First-principles data

Formula & Space group & System & Method & Remark & Result \\
\hline
CuPt$_{2}$Mg & Cmmm & - & r2SCAN & - & DOS at the Fermi level (SOC included) 0.36 per eV per atom; cohesive energy including spin-orbit coupling 4.49 eV per atom \\
YMgAu6 & C2/m & - & r2SCAN & - & zz component of the Y electric-field-gradient tensor in its principal axis system 1.77 ×10²¹ V/m²; yttrium electric field gradient (EFG) asymmetry parameter 0.88; zz component of the Mg electric-field-gradient tensor in its principal axis system -0.39 ×10²¹ V/m²; magnesium electric field gradient (EFG) asymmetry parameter 0.49; magnitude of e²qQ/h at the Mg site 1.87 MHz; highest NQR transition frequency for Mg 0.537 MHz \\
KIn2GaBr4 & P2/m & - & r2SCAN+rVV10 & - & magnitude of e²qQ/h at the Ga site 0.728 MHz; highest NQR transition frequency for Ga 0.375 MHz \\
Al$_{4}$Ag$_{4}$Ca & I4/m & - & r2SCAN & - & ε$_{2}$ at 3 eV excluding the intraband (Drude) term 14; ε$_{2}$ at 5 eV excluding the intraband (Drude) term 3.1 \\
HfRb$_{2}$Br$_{2}$Cl$_{4}$ & I4/mmm & - & r2SCAN+rVV10 & - & distance to the convex hull 3 meV atom⁻¹; cohesion energy 4.03 eV per atom; crystal density 4.05 g/cm^3; heat of formation with spin-orbit effects included -2.191 eV per atom \\
Cs4I3Br & Cmmm & - & r2SCAN+rVV10 shifted to the HSE06 gap & - & refractive index in the long-wavelength limit 1.68; ε$_{∞}$ 2.83; refractive index at a wavelength of 589 nm 1.71; birefringence Δn at long wavelengths 0.001; birefringence at a wavelength of 589 nm 0.001; reciprocal dispersive power 29 \\
(11$\bar{2}$0) YCa$_{2}$SbO$_{6}$ surface & R$\bar{3}$ & O termination above O and O, from the bulk band edges & r2SCAN & - & surface ionization potential 6.32 eV \\
BaS$_{8}$ & C2 & - & r2SCAN & - & volume 32.4 Å³ per atom \\
OsKCsO$_{4}$ & I$\bar{4}$ & - & PBEsol & - & static dielectric constant ε$_{0}$ 5.2 \\
MgB2O4 & C2/c & at 600 K & r2SCAN & - & median group velocity of heat-carrying phonons along the direction of highest thermal conductivity 4.3 km s⁻¹; median relaxation time τ of the heat carriers in the direction of maximum thermal conductivity 1.7 ps \\
α-Bi$_{2}$O$_{3}$ & P2$_{1}$/c & O-site C (CO), site multiplicity 4, Wyckoff letter e, coordinates 0.28 0.2 0.21 & HSE06 & further charges may be stable & transition level (+3/+4) above E$_{v}$ 1.28 eV; transition level (+3/+4) below E$_{c}$ 2.09 eV; triple donor level (+2/+3) above E$_{v}$ 1.54 eV; triple donor level (+2/+3) below E$_{c}$ 1.83 eV; transition level (−2/+2) above E$_{v}$ 1.88 eV; transition level (−2/+2) below E$_{c}$ 1.49 eV \\
HfAc$_{2}$CaO$_{6}$ & P2$_{1}$/c & - & r2SCAN & - & Ac 6d PDOS per atom integrated over occupied states 1.1; Ac 6d-band center vs. VBM (occupied states) -1.93 eV; Ac 5f PDOS per atom integrated over occupied states 0.4; Ac 5f-band center vs. VBM (occupied states) -1.38 eV; Hf 5d PDOS per atom integrated over occupied states 1.7; Hf 5d-band center vs. VBM (occupied states) -2.39 eV \\